Fe(VO)2(PO4)2 (#14) was studied in r2SCAN+U, where its electron effective mass m* equals 6.70 mₑ. MgCdHg2S4 (#6) was studied in AM05, where its electron effective mass m* equals 0.11 mₑ. Within DFT-r2SCAN, NaAlSe2 (I4/mcm) is found to have an electron effective mass m* of 0.22 mₑ. LaTaO4 (#141) was studied in EV93, where its electron effective mass m* equals 1.59 mₑ. Within DFT (LDA), Zn5S2SeTe2 (#160) (remark: doubtful: the gap is so narrow that the bands may be inverted) is found to have an electron effective mass m* of 0.10 mₑ. Sb2OTe2 (#12) was studied in r2SCAN+rVV10, where its electron effective mass m* equals 0.28 mₑ. SrLaCu2AmO6 (#107) was studied in DFT-r2SCAN, where its electron effective mass m* equals 2.00 mₑ. Within r2SCAN+rVV10, KSb4F13 (#87) is found to have an electron effective mass m* of 1.70 mₑ.